Al₂Zn₂Ti₂Hf [C2/m] by r2SCAN meta-GGA → cell volume (Z = 4) 455.6 Å³
Sc₅O₂ [R3̄m] by r2SCAN meta-GGA → cell volume (hexagonal axes) 350.9 Å³, number of atoms in the cell 21
SnHgSe₃ [P3m1] by PBE+D3(BJ) → cell volume 126.0 Å³, number of atoms in the cell 5, volume per atom 25.20 Å³
Pd by DFT (PBEsol) → cell volume (4 atoms) 58.14 Å³